Simulation summary

* Cs2SrAu4 (space group Pbam): PBE total magnetic moment per atom 0.00 Bohr magnetons per atom
* Ta4VGe3B (space group Cmcm): PBE total magnetic moment per atom 0.00 Bohr magnetons per atom
* cubic LiRh2Ga (space group Fm-3m, No. 225): PBE total magnetic moment per atom 0.00 Bohr magnetons per atom
* TiIrP (space group F-43m): r²SCAN+rVV10 total magnetic moment per atom 0.00 Bohr magnetons per atom
* tetragonal CsScTe2 (space group I-42d, No. 122): r²SCANh total magnetic moment per atom 0.00 Bohr magnetons per atom
* LiZrPdGa (space group F-43m): HSE06 total magnetic moment per atom 0.00 Bohr magnetons per atom
* H2Si2O3 (space group I213): r2SCAN total magnetic moment per atom 0.00 Bohr magnetons per atom
* orthorhombic Ba5Rh5Ga (space group Amm2, No. 38): r2SCAN total magnetic moment per atom 0.08 Bohr magnetons per atom
* CsMoO2F3 (space group Imma): HSE06 total magnetic moment per atom 0.00 Bohr magnetons per atom
* tetragonal Cs2CuAuI6 (space group I4/mmm, No. 139): r²SCAN+rVV10 total magnetic moment per atom 0.00 Bohr magnetons per atom
* rhombohedral K3AlZrBr10 (space group R3m, No. 160): r2SCAN total magnetic moment per atom 0.00 Bohr magnetons per atom
* Sc2BeSi3 (space group P6/mmm): r2SCAN total magnetic moment per atom 0.00 Bohr magnetons per atom
* hexagonal Rb2Se (dirubidium selenide) (space group P-62m, No. 189): r²SCAN+rVV10 total magnetic moment per atom 0.00 Bohr magnetons per atom
* monoclinic Li2NiP2 (space group P21/c, No. 14): r²SCAN+rVV10 total magnetic moment per atom 0.00 Bohr magnetons per atom
* cubic LuNiSb (space group F-43m, No. 216), on the lattice of TiNiSb: PBEsol total magnetic moment per atom 0.00 Bohr magnetons per atom
* hexagonal CrPb2 (space group P6222, No. 180): PBE total magnetic moment per atom 1.38 Bohr magnetons per atom